We ran r²SCAN+U on chromium arsenate (CrAsO4) [Cmcm, no. 63] and found that its net magnetic moment is 0.00 μB per formula unit.
When Ag2CaO5Y2 [P3m1, no. 156] is calculated with r2SCAN meta-GGA, the total spin moment is 0.00 μB/formula unit.
We ran r2SCAN meta-GGA on AlCePt2Si [P4/nmm, no. 129] and found that its magnetic moment per formula unit is 0.00 μB.
When zinc germanium nitride (ZnGeN2) [P3m1, no. 156] is calculated with HSE06 hybrid DFT, the net moment per formula unit is 0.00 μB.
We ran r2SCAN meta-GGA on Ca3In2Si3O12 [Ia-3d] and found that its net magnetic moment is 0.00 μB per formula unit.
We ran PBEsol+SOC on NiGeS3 [P-31m] (remark: another spin order may be lower) and found that its magnetic moment is 0.55 μB/formula unit.
We ran HSE06 hybrid DFT on CsI6MnRb [F-43m, no. 216] (remark: another spin order may be lower) and found that its net moment is 3.00 μB/formula unit.
We ran r2SCAN meta-GGA on ThMnZnSi [Cmcm] and found that its magnetic moment is 0.00 μB per formula unit.
When Co2CuIr2Ru2 [Pm, no. 6] is calculated with GGA-PBEsol (remark: another spin order may be lower), the total magnetic moment is 3.21 μB per formula unit.
When FePdPt2 [P4/mmm, no. 123] is calculated with r²SCAN+SOC (remark: other calculations of this phase find no net moment), the total moment μ_tot is 4.60 μB per formula unit.
We ran GGA-PBE on GeNNa [P63mc, no. 186] and found that its net magnetic moment is 0.00 μB/formula unit.
When Cs2AgMnF6 [P42/mnm] is calculated with r2SCAN meta-GGA, the magnetic moment per formula unit is 4.0 μB.
When AgScSe2 [P3m1] is calculated with r²SCAN+rVV10, the magnetic moment is 0.00 μB/formula unit.
We ran r²SCAN+U on CrGeO4 [Cmmm, no. 65] and found that its total spin moment per formula unit is 2.00 μB.
When InO6Sr2Ta [C2/m, no. 12] is calculated with r2SCAN meta-GGA, the total magnetic moment is 0.00 μB/formula unit.
When CaK6Si8 [Pa-3, no. 205] is calculated with r2SCAN meta-GGA, the total magnetic moment per formula unit is 0.00 μB.